{"compound": "Pt2NiTe4", "space_group": "C2/m, No. 12", "method": "r2SCAN", "NN Ni–Te separation [angstrom]": 2.67, "NN Pt–Te separation [angstrom]": 2.71}
{"compound": "TiIr2Ga2", "space_group": "Pmmn", "system": "193Ir Mössbauer spectrum", "method": "r2SCAN", "average isomer shift relative to Ir metal [mm/s]": 0.68}
{"compound": "Ag3Pd2Ba", "space_group": "P6/mmm, No. 191", "method": "r2SCAN", "mean Bader effective charge Q_B of Ba [e]": 1.30, "mean Bader effective charge Q_B of Pd [e]": -0.43, "mean Bader effective charge Q_B of Ag [e]": -0.15}
{"compound": "AgPt4Y", "space_group": "F-43m, No. 216", "method": "r2SCAN", "reflection dip wavelength λ_dip [nm]": 530, "R at the reflectance dip [%]": 54}
{"compound": "Rb2CsSiF7", "space_group": "P4/mbm, No. 127", "method": "r2SCAN", "remark": "without LO-TO splitting", "highest phonon wavenumber at q = 0 (without LO–TO splitting) [cm⁻¹]": 759}
{"compound": "(01-12) Os4TaTi5 surface", "space_group": "R-3m, No. 166", "method": "r2SCAN", "surface energy [J/m²]": 2.82}
{"compound": "NbLuO4", "space_group": "P2/c, No. 13", "system": "native Nb interstitial (Nb_i)", "method": "r²SCAN with HSE06 band edges", "number of unpaired electrons (q = -1)": 0.00}
{"compound": "NbSBr", "space_group": "F-43m, No. 216", "method": "r2SCAN", "heat of formation [eV atom⁻¹]": -1.25}
{"compound": "Ni2SiO4", "space_group": "Fd-3m, No. 227", "system": "biaxially strained by -1.5% in the (111) plane", "method": "LDA+U", "total magnetic moment per atom [μB per atom]": 0.57}
{"compound": "IrP2O7", "space_group": "P-1, No. 2", "system": "absolute temperature 600 K", "method": "r2SCAN", "lattice thermal conductivity [W m⁻¹ K⁻¹]": 3.3, "isotope-pure lattice thermal conductivity (LTC) [W m⁻¹ K⁻¹]": 3.3, "lattice thermal conductivity κ_L for 100 nm grains [W m⁻¹ K⁻¹]": 2.6, "thermal diffusivity due to phonons [mm²/s]": 1.2, "volumetric heat capacity at constant volume [MJ/(m³ K)]": 2.80, "anharmonic phonon line width in % of frequency (heat-capacity-weighted average)": 3.3}
{"compound": "Ca2BiF", "space_group": "P21/c", "method": "r²SCAN + spin-orbit coupling", "remark": "The undoped crystal's own electrons and holes change the coefficient by 10 μV/K or more up to 10¹⁸ per cm³ at 900 K, and the second set's often at heavier doping and lower temperature too. Those values hang on the gap, and on giving electrons and holes the same relaxation time. r2SCAN usually makes a gap too narrow", "thermoelectric power of the undoped crystal at 600 K [uV/K]": 140, "thermoelectric power of the undoped crystal at 900 K [uV/K]": 121}
{"compound": "V2SiC", "space_group": "P63/mmc, No. 194", "method": "r2SCAN", "E_form of the lowest-energy stoichiometric antisite pair [eV]": 3.42}